Simulation summary

| compound | symmetry | method | result |
|---|---|---|---|
| KAg3Se2 | C2/m | GGA-PBE | cell volume (Z = 4) 597.5 Å³ |
| C15 ZrCr2 | - | r²SCAN | cell volume 400.8 Å³; number of formula units Z 8; volume per atom 16.70 Å³ |